Computed values

Compound  Space group  Method  Result
HfNBr  P4/nmm  r2SCAN+D4  conventional cell volume (6 atoms) 146.6 Å³
FePuF6 (iron plutonium fluoride)  P-1  r2SCAN+U  conventional cell volume (Z = 1) 122.3 Å³